Simulation summary

compound; space group; case; method; result
gallium aluminum phosphide GaAlP2; R3m, no. 160; hole-type charge carriers; r2SCAN+SOC; "Seebeck coefficient at 600 K (doping 1e+18 per cm³) 652 μV/K; Seebeck coefficient at 600 K (doping 1e+19 per cm³) 454 μV/K; Seebeck coefficient at 600 K (doping 1e+20 per cm³) 262 μV/K; Seebeck coefficient at 600 K (doping 1e+21 per cm³) 98 μV/K"
barium hafnium oxide Ba4Hf3O10; I4/mmm, no. 139; negative charge carriers (e⁻); r2SCAN+SOC; "Seebeck coefficient at 600 K (doping 1e+18 per cm³) -646 μV/K; Seebeck coefficient at 600 K (doping 1e+19 per cm³) -448 μV/K; Seebeck coefficient at 600 K (doping 1e+20 per cm³) -261 μV/K; Seebeck coefficient at 600 K (doping 1e+21 per cm³) -88 μV/K"
Ga2P3O9F3; P63/m, no. 176; negative charge carriers (e⁻); r2SCAN+SOC; "Seebeck coefficient at 600 K (doping 1e+18 per cm³) -507 μV/K; Seebeck coefficient at 600 K (doping 1e+19 per cm³) -311 μV/K; Seebeck coefficient at 600 K (doping 1e+20 per cm³) -134 μV/K"
Mg2ZnS3; Cc; electrons; r2SCAN+SOC; "Seebeck coefficient at 600 K (doping 1e+18 per cm³) -411 μV/K; Seebeck coefficient at 600 K (doping 1e+19 per cm³) -220 μV/K; Seebeck coefficient at 600 K (doping 1e+20 per cm³) -79 μV/K"